Computed values

Within r²SCAN+rVV10, Ag2CdSiO4 [I-4] is found to have a cell volume per atom of 13.1 Å³/atom. Within r²SCAN+rVV10, LaBiSb [Cmce] is found to have a cell volume per atom of 31.9 Å³/atom. Within SevenNet-0 (machine-learned potential), TiAlCu3 [R3m] (R3m ordering, 57% unlike pairs) is found to have a cell volume per atom of 13.3 Å³/atom. Ta10CoIr [C2/m] was studied in DFT (PBEsol) (remark: doubtful: it relaxed to a cell whose proportions differ from the given one's by over 8%), where its cell volume per atom equals 16.6 Å³/atom.